{"formula": "Li2AgSb", "sg": "F-43m", "xc": "DFT (r2SCAN)", "energy of formation [eV/atom]": -0.51}
{"formula": "In4.5Ga2.5Te10", "sg": "R32", "case": "random alloy", "xc": "r2SCAN+rVV10", "energy of formation [eV/atom]": -0.41}
{"formula": "Hf6TiMnPd4", "sg": "I4mm", "xc": "SOGGA", "remark": "not the ground state; doubtful: it includes the strain energy of another functional's geometry", "energy of formation [eV/atom]": -0.40}
{"formula": "Pd2Te3", "sg": "P-3m1", "xc": "r2SCAN+rVV10", "energy of formation [eV/atom]": -0.35}
{"formula": "HgReCl6", "sg": "P-31c", "xc": "r2SCAN+rVV10", "energy of formation [eV/atom]": -0.89}
{"formula": "Y5La3Sb8", "sg": "R-3m", "xc": "DFT (r2SCAN)", "energy of formation [eV/atom]": -1.45}
{"formula": "YRh2B2", "sg": "Fddd", "xc": "DFT (r2SCAN)", "energy of formation [eV/atom]": -0.76}
{"formula": "Rh3Ga", "sg": "Pm-3m", "xc": "DFT-PBEsol", "energy of formation [eV/atom]": -0.25}
{"formula": "LaNi2GeSb", "sg": "P4/nmm", "xc": "r2SCAN+rVV10", "energy of formation [eV/atom]": -0.67}
{"formula": "Ca7Sn3N2", "sg": "Cmmm", "xc": "DFT (r2SCAN)", "energy of formation [eV/atom]": -0.95}
{"formula": "C15H22O3", "sg": "P1", "xc": "r2SCAN+rVV10", "energy of formation [eV/atom]": -0.26}
{"formula": "TaMo2N3", "sg": "R32", "xc": "RPA@r2SCAN", "energy of formation [eV/atom]": -0.62}
{"formula": "CaAg2Au4Ge", "sg": "R-3m", "xc": "DFT (r2SCAN)", "energy of formation [eV/atom]": -0.21}
{"formula": "Ba3Ru2P4", "sg": "C2/c", "xc": "DFT (r2SCAN)", "energy of formation [eV/atom]": -1.00}
{"formula": "ordered AgIn0.5Ga0.5Te2", "sg": "I-42m", "xc": "HSE06+D3", "energy of formation [eV/atom]": -0.28}
{"formula": "MgIn2Se4 (magnesium indium selenide)", "sg": "R-3m", "xc": "DFT (LDA)", "remark": "doubtful: it includes the strain energy of another functional's geometry", "energy of formation [eV/atom]": -0.75}